Calculated properties

monoclinic RbVO(P<sub>2</sub>O<sub>7</sub>) (space group P2<sub>1</sub>/c), point defect Ti<sub>V</sub>
functional: r²SCAN with HSE06 band edges
unpaired electrons (charge +1): 0.00
unpaired electrons (charge 0): 1
unpaired electrons (charge -1): 0.00